Computed values

Within PBEsol, In2Ga2STe5 (Cm) is found to have a cell volume of 624.7 Å³, a number of formula units Z of 2 and a volume per atom of 31.23 Å³.
Within r²SCAN, CePdSn (Pnma) is found to have a cell volume of 285.1 Å³ and a number of formula units Z of 4.